First-principles data

PET-OMat-S (machine-learned potential) gives Ca2AuBi (Immm) a unit cell volume (8 atoms) of 222.7 Å³. PET-OMat-S (machine-learned potential) predicts that tetragonal Ge5Sn3 (P-4m2) has a unit cell volume of 228.3 Å³, a number of atoms in the cell of 8 and a volume per atom of 28.53 Å³. r²SCAN+U gives cubic La2LiMnO6 (Fm-3m) a unit cell volume (40 atoms) of 446.4 Å³. HSE06 gives rhombohedral As4O9Pb3 (R3m) a unit cell volume (hexagonal axes) of 879.8 Å³, a number of formula units Z of 3 and a volume per atom of 18.33 Å³. GGA-PBEsol predicts that hexagonal AgIn4 (P-6m2) has a unit cell volume (10 atoms) of 235.2 Å³. r²SCAN+rVV10 predicts that cubic C4Hf3Zr (Pm-3m) has a unit cell volume (8 atoms) of 100.5 Å³ and a volume per atom of 12.56 Å³. SCAN+rVV10 gives tetragonal H4KMgRb (I4mm) a unit cell volume (14 atoms) of 225.6 Å³. r²SCAN+U+rVV10 gives monoclinic Cl6K2MnPb (C2/m) a unit cell volume of 563.8 Å³ and a number of formula units Z of 2. r²SCAN gives triclinic Ag2In8Sn (P-1) a unit cell volume of 276.2 Å³, a number of formula units Z of 1 and a volume per atom of 25.11 Å³. PBE+U predicts that orthorhombic Ga4Mn2O9 (Pbam) has a unit cell volume of 405.0 Å³ and a number of formula units Z of 2. r²SCAN+rVV10 gives cubic Ag3CsSe4Zr (P-43m) a unit cell volume of 291.0 Å³, a number of formula units Z of 1 and a volume per atom of 32.33 Å³. HSE06 gives rhombohedral KNbO3 (R3m) a unit cell volume (hexagonal axes, Z = 3) of 194.6 Å³. PET-MAD-S 1.6 (machine-learned potential) gives hexagonal PV (P-6m2) a unit cell volume of 26.42 Å³, a number of formula units Z of 1 and a volume per atom of 13.21 Å³. GGA-PBEsol predicts that rhombohedral As2LiSn2 (R-3m) has a unit cell volume (hexagonal axes, 15 atoms) of 342.2 Å³. SevenNet-0+D3(BJ) (machine-learned potential) predicts that rhombohedral GaInO3 (R-3) has a unit cell volume (hexagonal axes, 30 atoms) of 341.8 Å³. HSE06 gives double perovskite CrNbO6Sr2 (remark: not the ground state) a unit cell volume (40 atoms) of 488.0 Å³. SevenNet-l3i5 (machine-learned potential) predicts that MgInGaO4 (Imma) has a unit cell volume (Z = 4) of 337.1 Å³. r²SCAN+rVV10 gives K2NiAs2 (Cmcm) a unit cell volume of 513.2 Å³, a number of formula units Z of 4 and a volume per atom of 25.66 Å³. PET-OMAD-S (machine-learned potential) predicts that rhombohedral Pb5S5Se2Sn2 (R3m) has a unit cell volume (hexagonal axes) of 1087 Å³ and a number of atoms in the cell of 42. r²SCAN+rVV10 predicts that monoclinic AgCl6TlZn2 (C2/c) has a unit cell volume (Z = 4) of 1072 Å³. r²SCAN gives monoclinic Au3Mg8Rh (C2/m) a unit cell volume of 433.2 Å³ and a number of atoms in the cell of 24. GGA-PBE predicts that tetragonal CoFePtTi (P4mm) has a unit cell volume of 54.47 Å³ and a number of atoms in the cell of 4. GGA-PBEsol predicts that cubic CsN2P (Fd-3m) has a unit cell volume (Z = 8) of 438.4 Å³. PET-OMat-S (machine-learned potential) predicts that cubic O4V2Zn (Fd-3m) (remark: not the ground state) has a unit cell volume of 629.7 Å³, a number of formula units Z of 8 and a volume per atom of 11.24 Å³.